When KCr<sub>2</sub>O<sub>4</sub> (#11) is calculated with r²SCAN+rVV10, the volume of the unit cell is 182.4 Å³, the number of formula units Z is 2 and the volume per atom is 13.03 Å³.
When TiCu5 (F-43m) is calculated with HSE, the volume of the unit cell (24 atoms) is 308.5 Å³.
We ran r²SCAN on RbIn<sub>2</sub> (#74) and found that its volume of the unit cell (Z = 4) is 407.4 Å³.
When B1 niobium carbide is calculated with GGA-PBE, the volume of the unit cell (8 atoms) is 89.68 Å³.
We ran r²SCAN+D4 on thiodithiazyl dichloride (#4) and found that its volume of the unit cell (14 atoms) is 315.6 Å³ and its volume per atom is 22.54 Å³.
We ran r²SCAN on ordered ZnS<sub>0.25</sub>Se<sub>0.75</sub> (#8) and found that its volume of the unit cell (16 atoms) is 351.0 Å³.
When titanium tetrachloride (#13) is calculated with PET-OMAD-S+D3(BJ) (machine-learned potential), the volume of the unit cell is 230.0 Å³ and the number of atoms in the cell is 10.
When Sc3Be3SiAs (R3m) is calculated with r²SCAN+rVV10, the volume of the unit cell (hexagonal axes, 24 atoms) is 374.9 Å³.
We ran r²SCAN on magnesium hafnate (#148) and found that its volume of the unit cell (hexagonal axes, Z = 6) is 343.8 Å³.
When LuSc<sub>3</sub>In<sub>4</sub> (#139) is calculated with optPBE-vdW, the volume of the unit cell is 373.2 Å³ and the number of atoms in the cell is 16.
When barium zincate (#152) is calculated with PET-MAD-S 1.6 (machine-learned potential), the volume of the unit cell (12 atoms) is 201.3 Å³.
We ran r²SCAN on Rh3PdSi2 (Pmc21) and found that its volume of the unit cell (Z = 2) is 161.9 Å³ and its volume per atom is 13.49 Å³.
We ran r²SCAN+rVV10 on Cs<sub>2</sub>InIrTe<sub>2</sub>Se<sub>2</sub> (#166) and found that its volume of the unit cell (hexagonal axes) is 728.2 Å³, its number of atoms in the cell is 24 and its volume per atom is 30.34 Å³.
We ran GGA-PBEsol on MgHgZn<sub>3</sub>Se<sub>5</sub> (#44) and found that its volume of the unit cell is 487.4 Å³ and its number of formula units Z is 2.
We ran r²SCAN+D4 on ZnMoO4 (P2/c) and found that its volume of the unit cell is 129.6 Å³ and its number of formula units Z is 2.
We ran GGA-PBE on ordered BaZr<sub>0.5</sub>Hf<sub>0.5</sub>O<sub>3</sub> (#123) and found that its volume of the unit cell is 150.0 Å³ and its number of atoms in the cell is 10.
We ran r²SCAN on K2NiF4-type potassium tetrafluorocobaltate(II) and found that its volume of the unit cell (Z = 2) is 212.7 Å³ and its volume per atom is 15.19 Å³.
When Ba<sub>2</sub>RuAlO<sub>6</sub> (#225) is calculated with r²SCAN (remark: not the ground state), the volume of the unit cell (Z = 4) is 492.6 Å³.
When SrCd<sub>2</sub>Au<sub>2</sub>Al<sub>2</sub> (#166) is calculated with HSE, the volume of the unit cell (hexagonal axes) is 475.9 Å³ and the number of atoms in the cell is 21.
When CuRhAl3 (P3m1) is calculated with r²SCAN, the volume of the unit cell is 75.13 Å³ and the number of atoms in the cell is 5.
We ran PET-MAD-S 1.6 (machine-learned potential) on SrPd<sub>5</sub> (#191) and found that its volume of the unit cell (Z = 1) is 111.3 Å³.
When LaBi<sub>22</sub>MoAs<sub>8</sub>Se<sub>24</sub> (#1) is calculated with r²SCAN+rVV10, the volume of the unit cell is 1657 Å³, the number of atoms in the cell is 56 and the volume per atom is 29.59 Å³.
When KIn<sub>2</sub>AsSe<sub>2</sub> (#160) is calculated with r²SCAN+rVV10, the volume of the unit cell (hexagonal axes) is 556.0 Å³ and the number of atoms in the cell is 18.
When Ti4Se7Te (P3m1) is calculated with r²SCAN+D3(BJ), the volume of the unit cell (12 atoms) is 269.4 Å³.
We ran r²SCAN+rVV10 on cesium oxide (#62) and found that its volume of the unit cell (Z = 4) is 387.6 Å³ and its volume per atom is 32.30 Å³.
We ran r²SCAN on NaBa<sub>3</sub>Ge<sub>4</sub> (#25) and found that its volume of the unit cell is 252.6 Å³ and its number of atoms in the cell is 8.
We ran GGA-PBE on barium oxide (#194) and found that its volume of the unit cell (8 atoms) is 172.8 Å³.
When Mg<sub>4</sub>Hf<sub>3</sub>V<sub>2</sub>N<sub>9</sub> (#12) is calculated with r²SCAN, the volume of the unit cell is 377.6 Å³ and the number of formula units Z is 2.
When SnC<sub>2</sub>N<sub>2</sub>O<sub>2</sub> (#2) is calculated with rVV10, the volume of the unit cell is 208.6 Å³ and the number of formula units Z is 2.
When CuInAl<sub>4</sub>S<sub>8</sub> (#160) is calculated with r²SCAN, the volume of the unit cell (hexagonal axes) is 777.0 Å³, the number of formula units Z is 3 and the volume per atom is 18.50 Å³.
When Ca<sub>2</sub>AuO<sub>2</sub>Br (#166) is calculated with BLYP, the volume of the unit cell (hexagonal axes) is 381.3 Å³ and the number of formula units Z is 3.
When strontium zinc oxide (#166) is calculated with SCAN+rVV10, the volume of the unit cell (hexagonal axes) is 222.9 Å³ and the number of atoms in the cell is 12.